DFT results

| Crystal | Space group | System | Functional | Remark | Result | lab value |
|---|---|---|---|---|---|---|
| orthorhombic Bi₂GeO₅ | Cmc2₁ | - | r2SCAN+D3(BJ) | - | theoretical direct band gap 3.075 eV | Bi2GeO5 (orthorhombic, Cmc21): optical gap = 3.35 eV (powder, nanostructure, from absorption edge near 370 nm, nanosheet microflowers, UV-vis diffuse reflectance) |
| Cu3Au-type Ni₃In | - | [110]–[001] shear strain: +3.6% | PBEsol+SOC | - | magnetic moment 0.2 μ_B/atom | - |
| Ba3Pt2Ag3 | Cmcm | - | r2SCAN | - | free-carrier plasma energy without interband screening 2.26 eV; minimum unscreened ħω_p over polarizations 1.84 eV; lowest bulk plasmon energy 20.09 eV; fraction of incident sunlight absorbed by an opaque specimen 53 %; T_vis of a 10 nm film 41 %; spectral width of the indefinite-permittivity range 0.00 eV | - |
| hexagonal Zr₃PdCu₂Al₃ | P-62m | - | r2SCAN | - | volume-normalised absorption cross-section of a small spherical particle in water over 400–700 nm 15 μm²/μm³; volume-normalised absorption cross-section of a small spherical particle in water over 700–1350 nm 5.0 μm²/μm³ | - |
| CaLa2SiN | P4/mmm | - | r2SCAN | - | avg. Bader charge (Ca) 1.32 e; avg. Bader charge (La) 1.38 e; avg. Bader charge (Si) -2.20 e; avg. Bader charge (N) -1.89 e | - |
| triclinic SrCa₇Mn₈O₂₁ | P1 | - | HSE06 | - | theoretical band gap in one spin channel 3.85 eV | - |
| triclinic NiGa(BO₃)₂ | P-1 | - | r2SCAN+U shifted to the HSE06 gap | - | zero-frequency electronic refractive index 2.22; electronic contribution to the dielectric constant 4.94; index of refraction at 589 nm 2.62; static electronic birefringence 0.583; optical birefringence at 589 nm 0.971; direct-transition absorption onset at α = 1 × 10⁴ cm⁻¹ 2.20 eV | - |
| ZrSe2 | I4/m | - | r2SCAN+rVV10 | - | theoretical bandgap 0.9 eV | ZrSe2 (P-3m1): band gap = 1.2 eV |
| KCuPu2S4 | Cmcm | - | r2SCAN | - | ΔH_f -1.8 eV per atom | - |
| La2CuOsSi6 | Amm2 | - | HSE03 | - | theoretical bandgap 0.0 eV | - |
| TaPbS2 | Cmcm | - | PBEsol | - | atomic volume 21 Å3/atom | - |
| Sn3SiO8 | Cmmm | - | HISS+SOC | - | theoretical direct band gap 4.804 eV | - |
| tetragonal ScAg₈ | I4/mmm | (110)-oriented surface, 18.3 Å slab | BLYP | - | surface energy per unit area 0.6 J m⁻² | - |
| MgGa2O4 | P4122 | at 300 K | r2SCAN | - | median free path ℓ of the phonons that carry heat 250 nm; median group velocity of heat-carrying phonons 4.6 km s⁻¹; κ-weighted median phonon relaxation time 43 ps | - |
| monoclinic HfO2 | P21/c | In on Hf's site next to a vacancy of O | HSE06 | shallow levels aren't counted | most positive stable charge state 2 e; lowest stable charge state -3 e | - |
| monoclinic C₁₂H₁₀N₂PtS₂ | C2/c | - | r2SCAN+rVV10 | - | effective mass of holes in the b direction 2.4 m0; m* of holes at 3° from the c-axis 5.7 m0; hole effective mass at 3° from the normal to the bc plane 19 m0 | - |